Simulation summary

With r²SCAN+rVV10, we obtain for P63/mmc Sr(0001) on R-3 Zn2SiO4(21-31) a closest atomic contact across the interface of 2.30 Å and an interface dipole of -1.07 eV.
Calculations on KMnNpO6 in P312 with r²SCAN shifted to the HSE06 gap yield a direct optical absorption onset E$_{onset}$ at 1 μm⁻¹ of 2.94 eV, a calculated absorption edge offset above E$_g$ of 0.04 eV, a direct optical absorption onset E$_{onset}$ at 10 μm⁻¹ of 3.83 eV, a direct contribution to the absorption coefficient at 589 nm of 0.00 per μm and an ideal solar cell efficiency for a 0.5 μm thick absorber with direct absorption only of 4.6 %.
With r²SCAN+rVV10, we obtain for a cubic BaF$_2$(111)/orthorhombic ZrO$_2$(100) junction a work of separation (WoS) of 1.15 J m⁻², a closest atomic contact across the interface of 2.23 Å and an interface dipole of -2.21 eV.
With EAM (force field), we obtain for Cu$_2$Pt$_3$W in P4/mmm (remark: doubtful: it relaxed to a cell whose proportions differ from the given one's by over 8%) a min. optical phonon freq. at Γ (imag. as negative) of 56.40 cm-1.
With DFT-r2SCAN, we obtain for VP on c-BN(110) a specific interfacial energy of 3.88 J m⁻².
Calculations on TaGe$_9$ in I-4 with DFT-r2SCAN yield a magnetization M of 0.10 μB per atom.
With r²SCAN+rVV10, we obtain for Sr6Ge2ON in Fm-3m a magnetization M of 0.00 μB per atom.
With vdW-DF2, we obtain for HgCN2 in R-3m (remark: without LO-TO splitting) an ω$_{max}$(Γ) of 1852 cm-1.